Simulation summary

PBE predicts that ZrFeOF5 (space group #36) has a conventional cell volume of 537.9 Å³ and a number of atoms in the cell of 32.
r2SCAN predicts that calcium tin sulfide (CaSnS2) (space group #166) has a conventional cell volume (hexagonal axes, Z = 3) of 291.1 Å³.
PBEsol gives In4NAsSb2 (space group #156) a conventional cell volume of 222.0 Å³ and a number of formula units Z of 1.
r2SCAN predicts that InBa2SbO6 (space group #225) has a conventional cell volume of 570.8 Å³ and a number of formula units Z of 4.
PBEsol predicts that NbTiIr4 intermetallic (space group #216) has a conventional cell volume of 375.7 Å³, a number of formula units Z of 4 and a volume per atom of 15.65 Å³.
PBE+U gives half-Heusler NiHoSb a conventional cell volume of 256.3 Å³ and a number of atoms in the cell of 12.
r2SCAN gives Ag4In5Ga intermetallic (space group #12) a conventional cell volume (20 atoms) of 433.8 Å³.
PBEsol predicts that Fe6BSi2 (space group #189) has a conventional cell volume (9 atoms) of 93.59 Å³.
r2SCAN+rVV10 gives cesium silver arsenide (Cs3Ag3As2) (space group #166) a conventional cell volume (hexagonal axes) of 771.4 Å³ and a number of formula units Z of 3.
r2SCAN predicts that ZrPd intermetallic (space group #63) has a conventional cell volume of 152.2 Å³, a number of formula units Z of 4 and a volume per atom of 19.02 Å³.
PBE predicts that copper gallium silicide (CuGaSi) (space group #131) has a conventional cell volume (6 atoms) of 98.56 Å³.
r2SCAN gives scandium cadmium bismuth oxide (ScCd2BiO6) (space group #146) a conventional cell volume (hexagonal axes) of 388.6 Å³ and a number of atoms in the cell of 30.